At the DFT-r2SCAN level, Ca2Au3In6 (space group P-62m) shows an absorption of a small sphere in water (400 to 700 nm) of 15 μm²/μm³ and an absorption of a small sphere in water (700 to 1350 nm) of 4.3 μm²/μm³.

At the DFT-r2SCAN level, Ni7Ir (space group Fm-3m) shows an absorption of a small sphere in water (400 to 700 nm) of 11 μm²/μm³ and an absorption of a small sphere in water (700 to 1350 nm) of 3.2 μm²/μm³.

At the DFT-r2SCAN level, La2ZnSi (space group Imm2) shows an absorption of a small sphere in water (400 to 700 nm) of 15 μm²/μm³ and an absorption of a small sphere in water (700 to 1350 nm) of 4.1 μm²/μm³.

At the r2SCAN+rVV10 level, BaPtCuBi2 (space group P2_1/m) shows an absorption of a small sphere in water (400 to 700 nm) of 16 μm²/μm³ and an absorption of a small sphere in water (700 to 1350 nm) of 8.2 μm²/μm³.

According to r2SCAN+rVV10, rock salt LuBi has an absorption of a small sphere in water (400 to 700 nm) of 11 μm²/μm³ and an absorption of a small sphere in water (700 to 1350 nm) of 3.0 μm²/μm³.

At the DFT-r2SCAN level, CrFe12Ge3 (space group Pm-3m) shows an absorption of a small sphere in water (400 to 700 nm) of 15 μm²/μm³ and an absorption of a small sphere in water (700 to 1350 nm) of 4.5 μm²/μm³.

At the DFT-r2SCAN level, MgNb2Ir3 (space group P4/mmm) shows an absorption of a small sphere in water (400 to 700 nm) of 10 μm²/μm³ and an absorption of a small sphere in water (700 to 1350 nm) of 5.8 μm²/μm³.

According to DFT-r2SCAN, Zr3Ru2Au (space group P4/mmm) has an absorption of a small sphere in water (400 to 700 nm) of 14 μm²/μm³ and an absorption of a small sphere in water (700 to 1350 nm) of 4.8 μm²/μm³.

According to DFT-r2SCAN, CuCo2Se4 (space group C2/m) has an absorption of a small sphere in water (400 to 700 nm) of 19 μm²/μm³ and an absorption of a small sphere in water (700 to 1350 nm) of 5.6 μm²/μm³.

According to DFT-r2SCAN, Ca4Sn5Ge2 (space group P2/m) has an absorption of a small sphere in water (400 to 700 nm) of 15 μm²/μm³ and an absorption of a small sphere in water (700 to 1350 nm) of 8.1 μm²/μm³.

According to DFT-r2SCAN, SrIrPdGe2 (space group P4/nmm) has an absorption of a small sphere in water (400 to 700 nm) of 29 μm²/μm³ and an absorption of a small sphere in water (700 to 1350 nm) of 4.7 μm²/μm³.

At the DFT-r2SCAN level, Mg2Rh2Ge (space group Immm) shows an absorption of a small sphere in water (400 to 700 nm) of 22 μm²/μm³ and an absorption of a small sphere in water (700 to 1350 nm) of 7.9 μm²/μm³.

According to DFT-r2SCAN, SrCu2P2 (space group P4/nmm) has an absorption of a small sphere in water (400 to 700 nm) of 16 μm²/μm³ and an absorption of a small sphere in water (700 to 1350 nm) of 11 μm²/μm³.

According to DFT-r2SCAN, Co2ZnGa (space group P4/mmm) has an absorption of a small sphere in water (400 to 700 nm) of 17 μm²/μm³ and an absorption of a small sphere in water (700 to 1350 nm) of 5.2 μm²/μm³.

According to DFT-r2SCAN, Zr3InN (space group Pmmm) has an absorption of a small sphere in water (400 to 700 nm) of 15 μm²/μm³ and an absorption of a small sphere in water (700 to 1350 nm) of 5.2 μm²/μm³.

At the DFT-r2SCAN level, Sc6In2ON (space group Fm-3m) shows an absorption of a small sphere in water (400 to 700 nm) of 15 μm²/μm³ and an absorption of a small sphere in water (700 to 1350 nm) of 3.4 μm²/μm³.

At the DFT-r2SCAN level, Y6GaAs2Se3 (space group C2/m) shows an absorption of a small sphere in water (400 to 700 nm) of 16 μm²/μm³ and an absorption of a small sphere in water (700 to 1350 nm) of 12 μm²/μm³.

At the r2SCAN+rVV10 level, BiNi2Te3 (space group R-3m) shows an absorption of a small sphere in water (400 to 700 nm) of 20 μm²/μm³ and an absorption of a small sphere in water (700 to 1350 nm) of 5.6 μm²/μm³.

At the DFT-r2SCAN level, BaZn2Al2 (space group I4/mmm) shows an absorption of a small sphere in water (400 to 700 nm) of 15 μm²/μm³ and an absorption of a small sphere in water (700 to 1350 nm) of 7.4 μm²/μm³.

According to DFT-r2SCAN, BaPd4SnAs2 (space group P4/mmm) has an absorption of a small sphere in water (400 to 700 nm) of 27 μm²/μm³ and an absorption of a small sphere in water (700 to 1350 nm) of 5.9 μm²/μm³.

According to r2SCAN+rVV10, MgRh2Bi4 (space group R-3m) has an absorption of a small sphere in water (400 to 700 nm) of 16 μm²/μm³ and an absorption of a small sphere in water (700 to 1350 nm) of 4.1 μm²/μm³.

At the DFT-r2SCAN level, Ba3Pd7B2 (space group R-3m) shows an absorption of a small sphere in water (400 to 700 nm) of 15 μm²/μm³ and an absorption of a small sphere in water (700 to 1350 nm) of 7.5 μm²/μm³.

At the DFT-r2SCAN level, PtAu2Sn6 (space group P-31m) shows an absorption of a small sphere in water (400 to 700 nm) of 12 μm²/μm³ and an absorption of a small sphere in water (700 to 1350 nm) of 3.3 μm²/μm³.

At the DFT-r2SCAN level, YBi2O4Te (space group P4/mmm) shows an absorption of a small sphere in water (400 to 700 nm) of 4.1 μm²/μm³ and an absorption of a small sphere in water (700 to 1350 nm) of 18 μm²/μm³.

According to DFT-r2SCAN, Y2Ir3AuGe4 (space group P-4m2) has an absorption of a small sphere in water (400 to 700 nm) of 22 μm²/μm³ and an absorption of a small sphere in water (700 to 1350 nm) of 5.8 μm²/μm³.

According to DFT-r2SCAN, Ta2Nb5Au (space group I4/mmm) has an absorption of a small sphere in water (400 to 700 nm) of 13 μm²/μm³ and an absorption of a small sphere in water (700 to 1350 nm) of 3.2 μm²/μm³.

At the DFT-r2SCAN level, Sc2AuC (space group P63/mmc) shows an absorption of a small sphere in water (400 to 700 nm) of 12 μm²/μm³ and an absorption of a small sphere in water (700 to 1350 nm) of 7.4 μm²/μm³.

At the DFT-r2SCAN level, YScAu4Al2 (space group R-3m) shows an absorption of a small sphere in water (400 to 700 nm) of 22 μm²/μm³ and an absorption of a small sphere in water (700 to 1350 nm) of 5.2 μm²/μm³.

At the DFT-r2SCAN level, LaSc4Pd5 (space group P4/mmm) shows an absorption of a small sphere in water (400 to 700 nm) of 29 μm²/μm³ and an absorption of a small sphere in water (700 to 1350 nm) of 6.1 μm²/μm³.

According to DFT-r2SCAN, SrLaPt (space group P4/mmm) has an absorption of a small sphere in water (400 to 700 nm) of 32 μm²/μm³ and an absorption of a small sphere in water (700 to 1350 nm) of 6.2 μm²/μm³.

At the r2SCAN+rVV10 level, Sr3Zn2Sb4 (space group C2/m) shows an absorption of a small sphere in water (400 to 700 nm) of 6.9 μm²/μm³ and an absorption of a small sphere in water (700 to 1350 nm) of 1.5 μm²/μm³.

At the DFT-r2SCAN level, HfFeSi2 (space group Pnma) shows an absorption of a small sphere in water (400 to 700 nm) of 9.7 μm²/μm³ and an absorption of a small sphere in water (700 to 1350 nm) of 2.4 μm²/μm³.